| crystal | space group | method | result |
|---|---|---|---|
| K2CrCl3F | Immm | r2SCAN+U | quadrupole coupling size (Cr) 31.1 MHz; highest NQR line (Cr) 15.5 MHz; field gradient Vzz (F) 11.5 ×10²¹ V/m²; field gradient's asymmetry (F) 0.03 |
| CsZn₄As₃ | P4/mmm, no. 123 | r²SCAN | quadrupole coupling size (Zn) 14.7 MHz; highest NQR line (Zn) 4.19 MHz |
| Sr₂GdWO₆ | C2/m, no. 12 | r2SCAN+U | quadrupole coupling size (Gd) 276 MHz; highest NQR line (Gd) 158 MHz; field gradient Vzz (W) 9.74 ×10²¹ V/m²; field gradient's asymmetry (W) 0.37 |
| ScZrInAl | P4mm, no. 99 | r²SCAN | quadrupole coupling size (Zr) 13.6 MHz; highest NQR line (Zr) 4.08 MHz; field gradient Vzz (In) -14.3 ×10²¹ V/m²; field gradient's asymmetry (In) 0.00; quadrupole coupling size (In) 267 MHz; highest NQR line (In) 44.5 MHz |
| MgZnW2N4 | P-3m1 | r²SCAN | quadrupole coupling size (Zn) 10.4 MHz; highest NQR line (Zn) 3.12 MHz; field gradient Vzz (W) -5.78 ×10²¹ V/m²; field gradient's asymmetry (W) 0.00 |
| BaAu₂SbSe₄ | I222, no. 23 | r2SCAN+rVV10 | quadrupole coupling size (Sb) 25.4 MHz; highest NQR line (Sb) 7.15 MHz; field gradient Vzz (Se) -27.9 ×10²¹ V/m²; field gradient's asymmetry (Se) 0.73 |
| Zr₂Co₅ZnB₂ | P4/mbm, no. 127 | r²SCAN | quadrupole coupling size (Zn) 5.60 MHz; highest NQR line (Zn) 1.68 MHz; field gradient Vzz (B) -0.17 ×10²¹ V/m²; field gradient's asymmetry (B) 0.90; quadrupole coupling size (B) 0.163 MHz; highest NQR line (B) 0.092 MHz |
| Sc2ZrCu4Ge4 | Immm | r²SCAN | quadrupole coupling size (Zr) 11.5 MHz; highest NQR line (Zr) 3.39 MHz; field gradient Vzz (Cu) -1.70 ×10²¹ V/m²; field gradient's asymmetry (Cu) 0.08; quadrupole coupling size (Cu) 9.03 MHz; highest NQR line (Cu) 4.52 MHz |
| Zr₂NiAl₃ | R3̄m, no. 166 | r²SCAN | quadrupole coupling size (Ni) 7.25 MHz; highest NQR line (Ni) 3.63 MHz; field gradient Vzz (Al) -1.06 ×10²¹ V/m²; field gradient's asymmetry (Al) 0.80; quadrupole coupling size (Al) 3.76 MHz; highest NQR line (Al) 1.03 MHz |
| Mg₃Ga₃Sn | P6₃/m, no. 176 | r²SCAN | quadrupole coupling size (Ga) 7.29 MHz; highest NQR line (Ga) 4.02 MHz; field gradient Vzz (Sn) -8.78 ×10²¹ V/m²; field gradient's asymmetry (Sn) 0.00 |
| BaCaCuSi3 | Fmmm | r²SCAN | quadrupole coupling size (Ca) 0.623 MHz; highest NQR line (Ca) 0.133 MHz; field gradient Vzz (Cu) 5.99 ×10²¹ V/m²; field gradient's asymmetry (Cu) 0.04; quadrupole coupling size (Cu) 31.9 MHz; highest NQR line (Cu) 15.9 MHz |
| SrAg2AuIn | Imm2 | r²SCAN | quadrupole coupling size (In) 127 MHz; highest NQR line (In) 21.0 MHz |
| CsLiAmO3 | Cmcm | r²SCAN | quadrupole coupling size (Li) 0.141 MHz; highest NQR line (Li) 0.075 MHz |
| Hf4ZnN2 | Cmcm | r²SCAN | quadrupole coupling size (N) 0.457 MHz; highest NQR line (N) 0.437 MHz |
| usovite-type Ba₂CaCuV₂F₁₄ | - | r2SCAN+U | quadrupole coupling size (Ca) 2.31 MHz; highest NQR line (Ca) 0.464 MHz; field gradient Vzz (Cu) -17.3 ×10²¹ V/m²; field gradient's asymmetry (Cu) 0.12; quadrupole coupling size (Cu) 92.1 MHz; highest NQR line (Cu) 46.1 MHz |
| ScHfIn2 | P4/mmm | r²SCAN | quadrupole coupling size (Hf) 1227 MHz; highest NQR line (Hf) 263 MHz; field gradient Vzz (In) -14.0 ×10²¹ V/m²; field gradient's asymmetry (In) 0.00; quadrupole coupling size (In) 261 MHz; highest NQR line (In) 43.5 MHz |
| TaPd₁₄Cu | P4/mmm, no. 123 | r²SCAN | quadrupole coupling size (Cu) 5.85 MHz; highest NQR line (Cu) 2.92 MHz |
| InSb₂O₄Cl | P4/mmm, no. 123 | r²SCAN | quadrupole coupling size (Sb) 268 MHz; highest NQR line (Sb) 80.4 MHz; field gradient Vzz (O) -4.81 ×10²¹ V/m²; field gradient's asymmetry (O) 0.92; quadrupole coupling size (O) 2.98 MHz; highest NQR line (O) 0.798 MHz |
| Cu₂MnAlSe₄ | I4̄2m, no. 121 | r²SCAN | quadrupole coupling size (Mn) 9.86 MHz; highest NQR line (Mn) 2.96 MHz; field gradient Vzz (Al) -0.14 ×10²¹ V/m²; field gradient's asymmetry (Al) 0.00; quadrupole coupling size (Al) 0.511 MHz; highest NQR line (Al) 0.153 MHz |
| CuGe₂SiP₄ | I4̄2m, no. 121 | r²SCAN | quadrupole coupling size (Ge) 3.80 MHz; highest NQR line (Ge) 0.634 MHz; field gradient Vzz (Si) 0.36 ×10²¹ V/m²; field gradient's asymmetry (Si) 0.00; field gradient Vzz (P) -6.53 ×10²¹ V/m²; field gradient's asymmetry (P) 0.24 |
| TiIr₃Al₂ | P4/mmm, no. 123 | r²SCAN | quadrupole coupling size (Al) 0.960 MHz; highest NQR line (Al) 0.288 MHz |
| Ti₂Fe₂RuIrAl₂ | P4̄m2, no. 115 | r²SCAN | quadrupole coupling size (Ru) 32.9 MHz; highest NQR line (Ru) 9.78 MHz; field gradient Vzz (Al) -0.23 ×10²¹ V/m²; quadrupole coupling size (Al) 0.818 MHz; highest NQR line (Al) 0.243 MHz |
| ScGeTe₄ | Cmc2₁, no. 36 | r2SCAN+rVV10 | quadrupole coupling size (Ge) 26.8 MHz; highest NQR line (Ge) 4.46 MHz |
| Ba₅Cu₂In | I4/mcm, no. 140 | r²SCAN | quadrupole coupling size (In) 33.8 MHz; highest NQR line (In) 5.64 MHz |
| Sr₂Cu₄BiAs₃ | P4̄m2, no. 115 | r²SCAN | quadrupole coupling size (Bi) 745 MHz; highest NQR line (Bi) 124 MHz |
| C16H10FNOS | P-1 | r2SCAN+rVV10 | quadrupole coupling size (N) 3.83 MHz; highest NQR line (N) 3.24 MHz; field gradient Vzz (S) 22.2 ×10²¹ V/m²; field gradient's asymmetry (S) 0.98; quadrupole coupling size (S) 37.3 MHz; highest NQR line (S) 21.4 MHz |
| Sc₆GeAs₂Se₃ | C2/m, no. 12 | r²SCAN | quadrupole coupling size (As) 2.81 MHz; highest NQR line (As) 1.41 MHz |
| Zr₂Co₂Ni | C2/c, no. 15 | r²SCAN | quadrupole coupling size (Co) 18.1 MHz; highest NQR line (Co) 3.78 MHz; field gradient Vzz (Ni) -2.71 ×10²¹ V/m²; field gradient's asymmetry (Ni) 0.45; quadrupole coupling size (Ni) 10.6 MHz; highest NQR line (Ni) 5.48 MHz |
| KBiO₂ | C2/c, no. 15 | r²SCAN | quadrupole coupling size (Bi) 649 MHz; highest NQR line (Bi) 101 MHz; field gradient Vzz (O) 7.68 ×10²¹ V/m²; field gradient's asymmetry (O) 0.43; quadrupole coupling size (O) 4.75 MHz; highest NQR line (O) 1.38 MHz |
| ScNiIrSi₂ | I4̄m2, no. 119 | r²SCAN | quadrupole coupling size (Ni) 2.01 MHz; highest NQR line (Ni) 1.01 MHz; field gradient Vzz (Si) 1.22 ×10²¹ V/m² |
| K₂ZnPt₂O₆ | C2/m, no. 12 | r²SCAN | quadrupole coupling size (Zn) 13.8 MHz; highest NQR line (Zn) 4.14 MHz |
| BaHfSe₃ | C2/c, no. 15 | r2SCAN+rVV10 | quadrupole coupling size (Hf) 1045 MHz; highest NQR line (Hf) 219 MHz |